Calculated properties

According to HSE06, CdRhSi2 [P4/nmm] has a cell volume V of 127.2 Å³ and a number of formula units Z of 2.
At the PBEsol level, Li2LaScTe4 [P2/m] shows a cell volume of 221.4 Å³, a number of formula units Z of 1 and a volume per atom of 27.68 Å³.
At the LDA level, BiO2 [C2/c] shows a volume of the conventional unit cell (24 atoms) of 331.2 Å³.
At the HSE06 level, Mg2Zn3S5 [C2] shows a unit cell volume of 420.7 Å³, a number of formula units Z of 2 and a volume per atom of 21.03 Å³.
At the MACE-MPA-0 (machine-learned potential) level, ZrTiPd [I4mm] shows a conventional cell volume (6 atoms) of 109.7 Å³ and a volume per atom of 18.29 Å³.
At the r2SCAN+rVV10 level, BaHfSbP [P4/nmm] shows a cell volume of 246.5 Å³ and a number of atoms in the cell of 8.
At the r2SCAN level, Be2GaAl5Si2N10 [P21] shows a unit cell volume (40 atoms) of 386.8 Å³ and a volume per atom of 9.670 Å³.
According to r2SCAN, Ca3Fe4Ge4 [I-43m] has a cell volume V (22 atoms) of 418.0 Å³.
According to PBEsol+D3(BJ), Ag3ScAl2O6 [C2/m] has a cell volume (Z = 2) of 275.6 Å³.
At the PET-OMat-S (machine-learned potential) level, NiAl4Ga [P4/mmm] shows a volume of the conventional unit cell (Z = 1) of 100.9 Å³ and a volume per atom of 16.82 Å³.
At the r2SCAN level, Cu3In [Pmmn] shows a conventional cell volume of 110.8 Å³ and a number of atoms in the cell of 8.
At the PBEsol level, BaSrPtGe [R3m] shows a cell volume (hexagonal axes, 12 atoms) of 419.2 Å³.